Compound	Theory	Result
PbS(110) [Fm3̄m] on ScNbO₄(110) [P2/c]	r²SCAN+rVV10 with HSE06 band edges	VBO (PbS relative to ScNbO₄) 3.44 eV
Pm-3m CsAu(110) on Fm-3m Mg2Sn(111)	r²SCAN+rVV10 with HSE06 band edges	VBO (CsAu relative to Mg₂Sn) -1.39 eV; CBO (CsAu relative to Mg₂Sn) -0.364 eV
MgAl₂O₄(110) [Fd3̄m] on Sr₂Nb₂O₇(010) [Cmc2₁]	r²SCAN+rVV10 with HSE06 band edges	VBO (MgAl₂O₄ relative to Sr₂Nb₂O₇) 0.555 eV; CBO (MgAl₂O₄ relative to Sr₂Nb₂O₇) 3.77 eV
P4/nmm SnO(001) on P63mc GaN(11-20)	r²SCAN+rVV10 with HSE06 band edges	VBO (SnO relative to GaN) 1.18 eV; CBO (SnO relative to GaN) -1.78 eV